Ga2Ir2LaY [No. 164]; r²SCAN; G: 24.3 GPa; Young modulus: 67.9 GPa; Poisson's coefficient ν: 0.40; D_calc: 9.94 g/cc; inverse volume compressibility: 101 GPa; universal elastic anisotropy index: 1.1
Ir2Rh [No. 194]; r²SCAN; G: 196 GPa; Young modulus: 495 GPa
C5Zr8 [No. 212]; r²SCAN; G: 97.6 GPa; Young modulus: 241 GPa; Poisson's coefficient ν: 0.23; D_calc: 6.24 g/cc; inverse volume compressibility: 152 GPa; universal elastic anisotropy index: 0.19
Ca2LaNi2 [No. 15]; r²SCAN; G: 13.1 GPa; Young modulus: 34.6 GPa; Poisson's coefficient ν: 0.32; D_calc: 4.33 g/cc; inverse volume compressibility: 28.5 GPa; universal elastic anisotropy index: 1.9
As3La8SeTe4 [No. 166]; r²SCAN+rVV10; G: 35.9 GPa; Young modulus: 91.2 GPa; Poisson's coefficient ν: 0.27; D_calc: 6.37 g/cc; inverse volume compressibility: 65.5 GPa; universal elastic anisotropy index: 1.9
Al4CaMg8 [No. 139]; r²SCAN; G: 28.8 GPa; Young modulus: 72.0 GPa; Poisson's coefficient ν: 0.25; D_calc: 2.03 g/cc; inverse volume compressibility: 48.5 GPa; universal elastic anisotropy index: 0.09
SiTe [P-3m1]; r²SCAN+rVV10; G: 24 GPa; Young modulus: 58 GPa
CoRu3 [No. 194]; r²SCAN; G: 155 GPa; Young modulus: 395 GPa
Ge3Pt2 [No. 62]; r²SCAN; G: 64.2 GPa; Young modulus: 166 GPa; Poisson's coefficient ν: 0.29; D_calc: 11.5 g/cc; inverse volume compressibility: 130 GPa; universal elastic anisotropy index: 0.84
C4Ti4V [No. 87]; r²SCAN; G: 161 GPa; Young modulus: 386 GPa
Cr3Mn2V3 [No. 47]; r²SCAN; G: 87.7 GPa; Young modulus: 205 GPa; Poisson's coefficient ν: 0.17; D_calc: 6.70 g/cc; inverse volume compressibility: 103 GPa; universal elastic anisotropy index: 0.27
Co3Ga2Y [No. 191]; r²SCAN; G: 58.4 GPa; Young modulus: 153 GPa; Poisson's coefficient ν: 0.31; D_calc: 7.57 g/cc; inverse volume compressibility: 131 GPa; universal elastic anisotropy index: 0.06
O9W2Y2 [No. 14]; r²SCAN; G: 60 GPa; Young modulus: 156 GPa
Mo6S8Sc [No. 148]; r²SCAN; G: 38.9 GPa; Young modulus: 103 GPa; Poisson's coefficient ν: 0.32; D_calc: 5.47 g/cc; inverse volume compressibility: 88.9 GPa; universal elastic anisotropy index: 4.0
HfS8Sc6 [No. 225]; r²SCAN; G: 58.4 GPa; Young modulus: 145 GPa; Poisson's coefficient ν: 0.24; D_calc: 4.20 g/cc; inverse volume compressibility: 94.7 GPa; universal elastic anisotropy index: 0.83
TiMnGe [P-62m]; r²SCAN; G: 76 GPa; Young modulus: 186 GPa
CaO4Rh2 [No. 62]; r²SCAN; G: 88 GPa; Young modulus: 230 GPa
Y2PdPt3Al4 [P-4m2]; r²SCAN; G: 20.8 GPa; Young modulus: 59.3 GPa; Poisson's coefficient ν: 0.42; D_calc: 8.88 g/cc; inverse volume compressibility: 129 GPa; universal elastic anisotropy index: 3.8
MgCu2-type Al2La; r²SCAN; G: 48 GPa; Young modulus: 118 GPa
NaSnN [P63mc]; r²SCAN+rVV10; G: 38 GPa; Young modulus: 96 GPa
Ge2Li3Ni4 [No. 164]; r²SCAN; G: 60 GPa; Young modulus: 153 GPa
Mg2O7V2 [No. 2]; r²SCAN; G: 47 GPa; Young modulus: 120 GPa
AlMnRuV [No. 216]; r²SCAN; G: 106 GPa; Young modulus: 261 GPa; Poisson's coefficient ν: 0.23; D_calc: 7.50 g/cc; inverse volume compressibility: 161 GPa; universal elastic anisotropy index: 0.23
C2H14B2N2 [No. 14]; r²SCAN+rVV10; G: 5.0 GPa; Young modulus: 12.9 GPa; Poisson's coefficient ν: 0.29; D_calc: 0.93 g/cc; inverse volume compressibility: 9.8 GPa; universal elastic anisotropy index: 1.1
Ta6In3C4 [R3m]; r²SCAN; G: 69 GPa; Young modulus: 182 GPa
Co5Ni4Pt4 [No. 87]; r²SCAN; G: 94.0 GPa; Young modulus: 248 GPa; Poisson's coefficient ν: 0.32; D_calc: 13.6 g/cc; inverse volume compressibility: 226 GPa; universal elastic anisotropy index: 0.98
B3Zr2 [No. 63]; r²SCAN; G: 186 GPa; Young modulus: 431 GPa
CoIrSr2 [No. 160]; r²SCAN+rVV10; G: 15.1 GPa; Young modulus: 39.9 GPa; Poisson's coefficient ν: 0.32; D_calc: 5.88 g/cc; inverse volume compressibility: 31.9 GPa; universal elastic anisotropy index: 7.9
Mg3O24P6V4 [No. 2]; r²SCAN+U; G: 69.4 GPa; Young modulus: 177 GPa; Poisson's coefficient ν: 0.27; D_calc: 3.45 g/cc; inverse volume compressibility: 129 GPa; universal elastic anisotropy index: 0.46
CoIn5Tm [No. 123]; r²SCAN; G: 40 GPa; Young modulus: 103 GPa
AlFe8 [No. 148]; r²SCAN; G: 77 GPa; Young modulus: 201 GPa
Cu2Ga2Se3Te [No. 5]; r²SCAN; G: 30.9 GPa; Young modulus: 80.1 GPa; Poisson's coefficient ν: 0.29; D_calc: 5.66 g/cc; inverse volume compressibility: 65.0 GPa; universal elastic anisotropy index: 0.76